Computed values

Crystal	Space group	Functional	Result
AlGaScN₃	I4mm	PBE	unit cell volume 120.7 Å³; number of formula units Z 2
V₂NbAs	Ama2	r²SCAN	unit cell volume 230.1 Å³; number of atoms in the cell 16
InSbSTe₂	R3m	PBE+D3(BJ)	unit cell volume (hexagonal axes) 413.5 Å³; number of atoms in the cell 15; volume per atom 27.57 Å³
SnIn₂Te	I4̄2d	TPSSh	unit-cell volume (16 atoms) 590.4 Å³